Q: What does r2SCAN+rVV10 give for a film of NaO(10-10) on YF3(010)?
A: The work of separation is 1.65 J/m2, the shortest film–substrate distance is 2.19 Å and the interface dipole potential is -1.71 eV.